orthorhombic BaCuScTe3 (Cmcm), temperature: 600, bands: hse06, carriers: holes, doping: 19 / AMSET without the carriers' screening of phonons (r2SCAN's bands fitted to HSE06's, with spin-orbit coupling) / AMSET thermopower at 600 K for 10¹⁹ cm⁻³ hole doping: 267 μV/K / maximum p-type power factor at 600 K from AMSET: 6.1 μW/(cm K²) / doping-optimised p-type AMSET power factor along the most favourable axis at 600 K: 7.8 μW/(cm K²) / best-to-worst-axis S²σ ratio at 600 K from AMSET, at the hole concentration that maximises the best-axis S²σ: 2.2 / figure of merit zT at 600 K and optimal hole doping, using an assumed value of κ_l: 0.22
monoclinic AuS (P21/c), temperature: 600, bands: hse06, carriers: holes, doping: 19 / AMSET without the carriers' screening of phonons (r2SCAN's bands fitted to HSE06's, with spin-orbit coupling) / AMSET thermopower at 600 K for 10¹⁹ cm⁻³ hole doping: 457 μV/K
cubic CaPb3Te4 (Pm-3m), temperature: 600, bands: hse06, carriers: holes, doping: 19 / AMSET without the carriers' screening of phonons (r2SCAN's bands fitted to HSE06's, with spin-orbit coupling) / AMSET thermopower at 600 K for 10¹⁹ cm⁻³ hole doping: 224 μV/K / maximum p-type power factor at 600 K from AMSET: 24.9 μW/(cm K²) / doping-optimised p-type AMSET power factor along the most favourable axis at 600 K: 24.9 μW/(cm K²) / best-to-worst-axis S²σ ratio at 600 K from AMSET, at the hole concentration that maximises the best-axis S²σ: 1.0 / figure of merit zT at 600 K and optimal hole doping, using an assumed value of κ_l: 0.46
tetragonal BaSiAs2 (I-42d), temperature: 600, bands: hse06, carriers: holes, doping: 19 / AMSET without the carriers' screening of phonons (r2SCAN's bands fitted to HSE06's, with spin-orbit coupling) / AMSET thermopower at 600 K for 10¹⁹ cm⁻³ hole doping: 273 μV/K / maximum p-type power factor at 600 K from AMSET: 5.9 μW/(cm K²) / doping-optimised p-type AMSET power factor along the most favourable axis at 600 K: 8.7 μW/(cm K²) / best-to-worst-axis S²σ ratio at 600 K from AMSET, at the hole concentration that maximises the best-axis S²σ: 1.9 / figure of merit zT at 600 K and optimal hole doping, using an assumed value of κ_l: 0.28